Computed values

Mg-Ga-Sn compound MgGa$_3$Sn in No. 59; DFT (r2SCAN); E above hull: 183 meV/atom; cohesive energy: 2.61 eV per atom; N(E$_F$): 0.39 per eV per atom; unenhanced Sommerfeld coefficient γ: 4.55 mJ/(mol K²); density ρ: 5.58 g cm⁻³; formation energy with SOC: 0.089 eV per atom
RhPd3Si2 in Pmc21; DFT (r2SCAN); E above hull: 15 meV/atom; cohesive energy: 5.22 eV per atom; N(E$_F$): 0.24 per eV per atom; unenhanced Sommerfeld coefficient γ: 3.36 mJ/(mol K²); density ρ: 9.54 g cm⁻³
Ag-Zn-Ga compound Ag$_4$ZnGa$_4$ in No. 139; DFT (r2SCAN); E above hull: 83 meV/atom; cohesive energy: 2.64 eV per atom; N(E$_F$): 0.27 per eV per atom; unenhanced Sommerfeld coefficient γ: 5.67 mJ/(mol K²); density ρ: 8.55 g cm⁻³
Pd-Ag-Al compound Pd$_4$AgAl$_5$ in No. 123; DFT (r2SCAN); E above hull: 51 meV/atom; cohesive energy: 4.44 eV per atom; N(E$_F$): 0.26 per eV per atom; unenhanced Sommerfeld coefficient γ: 6.2 mJ/(mol K²); density ρ: 7.62 g cm⁻³
Sr-Ni-Cu compound Sr$_3$Ni$_4$Cu$_4$ in No. 217; DFT (r2SCAN); E above hull: 46 meV/atom; cohesive energy: 3.60 eV per atom; N(E$_F$): 0.16 per eV per atom; unenhanced Sommerfeld coefficient γ: 4.2 mJ/(mol K²); density ρ: 6.19 g cm⁻³
Ba-In-Sn compound Ba$_5$In$_2$Sn in No. 140; DFT (r2SCAN); E above hull: 29 meV/atom; cohesive energy: 2.85 eV per atom; N(E$_F$): 0.48 per eV per atom; unenhanced Sommerfeld coefficient γ: 9.12 mJ/(mol K²); density ρ: 4.81 g cm⁻³; formation energy with SOC: -0.573 eV per atom
Ta4Nb3Mo in P4/mmm; DFT (r2SCAN); E above hull: 22 meV/atom; cohesive energy: 7.14 eV per atom; N(E$_F$): 1.20 per eV per atom; unenhanced Sommerfeld coefficient γ: 22.72 mJ/(mol K²); density ρ: 12.89 g cm⁻³; formation energy with SOC: -0.046 eV per atom
Ag-Zn-In compound Ag$_8$Zn$_3$In$_2$ in No. 10; DFT (r2SCAN); E above hull: 74 meV/atom; cohesive energy: 2.45 eV per atom; N(E$_F$): 0.30 per eV per atom; unenhanced Sommerfeld coefficient γ: 9.1 mJ/(mol K²); density ρ: 9.20 g cm⁻³
Ca-Pd-Au compound Ca$_8$Pd$_2$Au$_3$ in No. 65; DFT (r2SCAN); E above hull: 66 meV/atom; cohesive energy: 3.32 eV per atom; N(E$_F$): 0.54 per eV per atom; unenhanced Sommerfeld coefficient γ: 16.6 mJ/(mol K²); density ρ: 5.18 g cm⁻³; formation energy with SOC: -0.622 eV per atom
cobalt ruthenium indium nitride Co2RuInN in P4/mmm; DFT (r2SCAN); E above hull: 116 meV/atom; cohesive energy: 4.54 eV per atom; N(E$_F$): 0.37 per eV per atom; unenhanced Sommerfeld coefficient γ: 4.35 mJ/(mol K²); density ρ: 9.53 g cm⁻³
Ti$_2$NiPdAu$_2$Al$_2$ in No. 115; DFT (r2SCAN); E above hull: 95 meV/atom; cohesive energy: 4.57 eV per atom; N(E$_F$): 0.58 per eV per atom; unenhanced Sommerfeld coefficient γ: 10.88 mJ/(mol K²); density ρ: 9.72 g cm⁻³; formation energy with SOC: -0.572 eV per atom
ScFe2GeC in Cmcm; DFT (r2SCAN); E above hull: 59 meV/atom; cohesive energy: 5.28 eV per atom; N(E$_F$): 0.32 per eV per atom; unenhanced Sommerfeld coefficient γ: 3.80 mJ/(mol K²); density ρ: 6.14 g cm⁻³
ScZrP$_2$ (scandium zirconium phosphide) in No. 123; DFT (r2SCAN); E above hull: 7 meV/atom; cohesive energy: 5.75 eV per atom; N(E$_F$): 0.33 per eV per atom; unenhanced Sommerfeld coefficient γ: 3.16 mJ/(mol K²); density ρ: 4.43 g cm⁻³
Au-Zn compound AuZn$_4$ in No. 87; DFT (r2SCAN); E above hull: 41 meV/atom; cohesive energy: 1.96 eV per atom; N(E$_F$): 0.23 per eV per atom; unenhanced Sommerfeld coefficient γ: 2.70 mJ/(mol K²); density ρ: 10.4 g cm⁻³; formation energy with SOC: -0.113 eV per atom
Mg-Zn-In compound Mg$_8$ZnIn$_5$ in No. 82; DFT (r2SCAN); E above hull: 88 meV/atom; cohesive energy: 1.99 eV per atom; N(E$_F$): 0.37 per eV per atom; unenhanced Sommerfeld coefficient γ: 12.3 mJ/(mol K²); density ρ: 4.29 g cm⁻³
Ca$_3$Bi$_2$F (calcium bismuth fluoride) in No. 62; r²SCAN+rVV10; E above hull: 36 meV/atom; cohesive energy: 3.92 eV per atom; N(E$_F$): 0.15 per eV per atom; unenhanced Sommerfeld coefficient γ: 2.10 mJ/(mol K²); density ρ: 5.57 g cm⁻³; formation energy with SOC: -1.807 eV per atom
Zr3Pd4P4 in Immm; DFT (r2SCAN); E above hull: 83 meV/atom; cohesive energy: 5.27 eV per atom; N(E$_F$): 0.28 per eV per atom; unenhanced Sommerfeld coefficient γ: 7.3 mJ/(mol K²); density ρ: 7.77 g cm⁻³
Ta-Ru-Ga compound Ta$_2$Ru$_3$Ga in No. 123; DFT (r2SCAN); E above hull: 92 meV/atom; cohesive energy: 6.76 eV per atom; N(E$_F$): 0.60 per eV per atom; unenhanced Sommerfeld coefficient γ: 8.52 mJ/(mol K²); density ρ: 13.56 g cm⁻³; formation energy with SOC: -0.494 eV per atom
Ca-In-Ga compound Ca$_3$In$_2$Ga$_2$ in No. 12; DFT (r2SCAN); E above hull: 28 meV/atom; cohesive energy: 2.95 eV per atom; N(E$_F$): 0.34 per eV per atom; unenhanced Sommerfeld coefficient γ: 5.67 mJ/(mol K²); density ρ: 4.28 g cm⁻³
CaNiAgGe (calcium nickel silver germanide) in No. 129; DFT (r2SCAN); E above hull: 103 meV/atom; cohesive energy: 3.73 eV per atom; N(E$_F$): 0.63 per eV per atom; unenhanced Sommerfeld coefficient γ: 5.92 mJ/(mol K²); density ρ: 5.87 g cm⁻³
Mg-Pd-Au compound MgPd$_3$Au$_4$ in No. 21; DFT (r2SCAN); E above hull: 17 meV/atom; cohesive energy: 3.78 eV per atom; N(E$_F$): 0.34 per eV per atom; unenhanced Sommerfeld coefficient γ: 6.40 mJ/(mol K²); density ρ: 14.38 g cm⁻³; formation energy with SOC: -0.320 eV per atom
Y2Ni2Ir5 in R-3m; DFT (r2SCAN); E above hull: 0.0 meV/atom; cohesive energy: 6.51 eV per atom; N(E$_F$): 0.87 per eV per atom; unenhanced Sommerfeld coefficient γ: 18.45 mJ/(mol K²); density ρ: 14.16 g cm⁻³; formation energy with SOC: -0.611 eV per atom
La$_3$Pd$_2$B$_2$N$_3$ in No. 139; DFT (r2SCAN); E above hull: 71 meV/atom; cohesive energy: 5.88 eV per atom; N(E$_F$): 0.38 per eV per atom; unenhanced Sommerfeld coefficient γ: 9.0 mJ/(mol K²); density ρ: 7.52 g cm⁻³
Ba5Sn2Bi5 in C2/m; r²SCAN+rVV10; E above hull: 68 meV/atom; cohesive energy: 3.45 eV per atom; N(E$_F$): 0.32 per eV per atom; unenhanced Sommerfeld coefficient γ: 9.0 mJ/(mol K²); density ρ: 6.95 g cm⁻³; formation energy with SOC: -0.877 eV per atom